glassy silicon aluminum oxynitride (Al/(Si+Al) = 0.07, N/(N+O) = 0.93)
functional: r2SCAN+rVV10
remark: a learned potential made the glass; this method failed its lab check; its conductivities tend to be low
Allen-Feldman thermal conductivity (600 K): 1.85 W/(m K)

amorphous Bi0.55Zr0.23Ta0.22Ox
functional: r2SCAN+rVV10
remark: a learned potential made the glass; this method failed its lab check; its conductivities tend to be low
Allen-Feldman thermal conductivity (600 K): 0.693 W/(m K)

glassy Hf<sub>0.59</sub>Ge<sub>0.22</sub>Ta<sub>0.19</sub>O<sub>2.095</sub>
functional: r2SCAN+rVV10
remark: a learned potential made the glass; this method failed its lab check; its conductivities tend to be low
Allen-Feldman thermal conductivity (100 K): 0.373 W/(m K)
Allen-Feldman thermal conductivity (150 K): 0.506 W/(m K)
Allen-Feldman thermal conductivity (200 K): 0.607 W/(m K)
Allen-Feldman thermal conductivity (250 K): 0.683 W/(m K)
Allen-Feldman thermal conductivity (400 K): 0.813 W/(m K)
Allen-Feldman thermal conductivity (500 K): 0.855 W/(m K)

amorphous Ge49Sb19Te32
functional: r2SCAN+rVV10
remark: a learned potential made the glass; this method failed its lab check; its conductivities tend to be low
Allen-Feldman thermal conductivity (600 K): 0.183 W/(m K)